Formula; Symmetry; Theory; ρ × λ (worst axis) [×10⁻¹⁶ Ω m²]
orthorhombic Au₃LaCa₂; Cmmm; DFT-r2SCAN; 19.0